Calculated properties

K2InBi2 in C2/m; r2SCAN+rVV10; volume of the conventional unit cell: 726.0 Å³; number of formula units Z: 4; volume per atom: 36.30 Å³
Hf2CuZn3 in Pmm2, #25; DFT (r2SCAN); unit cell volume: 96.84 Å³; number of atoms in the cell: 6